Computed values

Formula & Symmetry & Case & experiment & Functional & Remark & Result \\
\hline
MgScTi & P3m1 & - & - & HSE06 hybrid DFT & - & frequency of the lowest Γ-point optical mode (negative values denote imaginary frequencies) 101.0 cm^-1 \\
Ca3MgRh8 & R3m & - & - & r2SCAN meta-GGA & - & mean Bader effective charge Q$_B$ of Ca 1.34 e; mean Bader effective charge Q$_B$ of Mg 1.60 e; mean Bader effective charge Q$_B$ of Rh -0.70 e \\
Zr$_2$Cu$_2$Si$_2$AsP & P4mm & (100) slab, top layer ZrCuSiAs, then ZrCuSiP and, on the other side, top layer ZrCuSiP, then ZrCuSiAs & - & r2SCAN meta-GGA & - & mean specific surface energy 1.84 J m-2; mean tensile surface stress averaged over in-plane directions 1.2 N/m \\
chalcopyrite silver aluminum telluride & - & p-type conduction & - & HSE06 with spin–orbit coupling & - & S (600 K, doping 1e+18 cm⁻³) 551 μV/K; S (600 K, doping 1e+19 cm⁻³) 358 μV/K; S (600 K, doping 1e+20 cm⁻³) 191 μV/K; S (600 K, doping 1e+21 cm⁻³) 75 μV/K \\
CaLa2Ta2N6 & I4/mmm & - & - & r2SCAN meta-GGA & - & EFG tensor eigenvalue V$_{zz}$ for Ca -0.66 ×10²¹ V/m²; EFG asymmetry parameter η at the Ca site 0.00; absolute value of the nuclear quadrupole coupling constant of calcium 0.651 MHz; highest nuclear quadrupole resonance frequency of calcium 0.139 MHz; EFG tensor eigenvalue V$_{zz}$ for La -14.2 ×10²¹ V/m²; EFG asymmetry parameter η at the La site 0.00 \\
Sc$_5$Co$_2$PtIn$_2$ & P4/mbm & - & - & r2SCAN meta-GGA & - & saturation magnetic polarisation J$_s$ 0.041 T; spin polarisation P(E$_F$) -25 % \\
GaPSeS$_3$ & P1 & Se-on-S antisite defect, 1a site at x = 0.15, y = 0.09, z = 0.74, growth conditions giving the lowest defect formation energy & - & r2SCAN with HSE06 band edges & further charges may be stable & formation energy E$_f$ of the defect with charge +1 for a Fermi level at the top of the valence band -0.11 eV; formation energy E$_f$ of the defect with charge 0 for a Fermi level at the top of the valence band 0.03 eV \\
Rb$_2$HgF$_5$ & C2/c & - & - & r2SCAN meta-GGA & - & Hg spin moment magnitude (with SOC) 0.34 μB \\
NiVAsO$_6$ & P$\bar{3}$1c & - & - & r2SCAN+U & - & number of electrons in occupied 4p states per As atom 1.1; band center ε_4p − E$_{VBM}$ of occupied As states -5.70 eV; number of electrons in occupied 2p states per O atom 4.9; band center ε_2p − E$_{VBM}$ of occupied O states -2.88 eV \\
Nb$_2$PtSe$_4$S$_2$ & C2/m & - & - & r2SCAN+rVV10 & - & occupied S 3p band centre relative to E$_F$ -3.72 eV \\
Zr3IrAl3Si2 & P-62m & - & - & r2SCAN meta-GGA & - & NN Ir–Al separation 2.55 Å; NN Al–Si separation 2.58 Å; NN Zr–Si separation 2.81 Å \\
La2ScTiO6 & P21/c & - & - & r2SCAN+U & - & root mean square displacement (RMSD) of Ti along the crystallographic a axis at 298 K 0.060 Å; √⟨u_b²⟩ of Ti at 298 K 0.064 Å; r.m.s. amplitude of thermal vibration of Ti along the c-axis at T = 298 K 0.062 Å; root mean square displacement (RMSD) of O along the crystallographic a axis at 298 K 0.082 Å; √⟨u_b²⟩ of O at 298 K 0.091 Å; r.m.s. amplitude of thermal vibration of O along the c-axis at T = 298 K 0.087 Å \\
La2Pd2In & P4/mbm & (110) surface, ending in La over 2 In & - & r2SCAN meta-GGA & - & E$_{vac}$ − E$_F$ 3.03 eV \\
CsK2CoO2 & I4/mmm & neutral Cs vacancy, 30-atom cell & - & r2SCAN meta-GGA & - & greatest distance moved by any host atom 0.289 Å \\
Zn2CoTeO6 & C2/c & - & - & r2SCAN+U & - & avg. spin mag. moment per Co (own + induced) 3 μB \\
TlZnScF$_6$ & Imma & - & - & r2SCAN meta-GGA & - & number of electrons in occupied 3d states per Sc atom 1.0; band center ε_3d − E$_{VBM}$ of occupied Sc states -3.49 eV; number of electrons in occupied 2p states per F atom 5.7; band center ε_2p − E$_{VBM}$ of occupied F states -2.76 eV \\
K$_4$LaTb$_3$Se$_8$ & R$\bar{3}$m & - & - & r2SCAN+rVV10 & - & energy offset between the first and second valence bands 0.00 eV \\
MgFeCu2N & P4/mmm & - & - & PBEsol+DMFT & - & largest paramagnetic-state d-shell local moment at long times 1.380 μB; maximum equal-time d-shell moment 2.058 μB; m*/m$_{band}$ 3.222 \\
EuMg$_2$FeH$_8$ & P$\bar{3}$m1 & - & - & r2SCAN meta-GGA & - & volume per atom 9.1 Å3/atom \\
Al$_4$Sb$_3$As & P$\bar{4}$3m & - & - & r2SCAN+rVV10 & - & pressure coefficient dω/dp of the highest optical phonon 5.3 cm-1/GPa; mode Grüneisen parameter γ(ω$_{max}$) 0.90; minimum phonon Gruneisen parameter with a low-frequency cutoff of 50 cm-1 -1.7; B 61 GPa \\
Mg3CuGa2 & Pnma & - & - & r2SCAN meta-GGA & - & EFG tensor eigenvalue V$_{zz}$ for Cu 3.29 ×10²¹ V/m²; EFG asymmetry parameter η at the Cu site 0.07; absolute value of the nuclear quadrupole coupling constant of copper 17.5 MHz; highest nuclear quadrupole resonance frequency of copper 8.76 MHz \\
niobium pentoxide (Nb$_2$O$_5$) & Fdd2 & - & Nb2O5 (high-temperature form, P2/m): formation enthalpy = -454 kcal/mol (298 K) & GGA-PBEsol & - & formation energy per atom -2.45 eV per atom \\
CsBe$_2$P$_3$O$_{10}$ & C2/c & - & - & r2SCAN meta-GGA & - & theoretical smallest direct band-gap energy E$_g$,dir 6.54 eV \\
Ca$_4$MnO$_5$ & R$\bar{3}$m & - & - & r2SCAN+U & - & site magnetic moment (max.) 4.34 μB; saturation magnetic polarisation J$_s$ 0.00 T; energetic preference for ferromagnetism over the lowest-lying alternative ordering -4 meV per magnetic atom \\